Simulation summary

r2SCAN predicts that monoclinic La3MgRh in C2/m, #12 has an energy above the convex hull of 57 meV/atom, a crystal binding energy relative to isolated atoms of 4.17 eV per atom, a density of states at the Fermi level of 0.86 per eV per atom, an unrenormalised electronic heat capacity coefficient of 10.15 mJ/(mol K²) and a crystal density of 6.01 g/cm3.